Task: estimate the DFT-r2SCAN result for monoclinic K2InSi4O10(OH) (space group P2_1/m).
Answer: cell volume V (76 atoms) 1036 Å³

Task: estimate the DFT-r2SCAN result for hexagonal TiWC2 (space group P6_3/mmc).
Answer: conventional cell volume (Z = 2) 80.88 Å³ and volume per atom 10.11 Å³

Q: What does DFT-HSE06 give for CaRhF6 (space group R-3)?
A: The conventional cell volume (hexagonal axes, Z = 3) is 391.9 Å³.

Task: estimate the DFT-r2SCAN result for monoclinic La4Zn3In5 (space group Pm).
Answer: volume of the conventional unit cell (Z = 1) 317.5 Å³ and volume per atom 26.46 Å³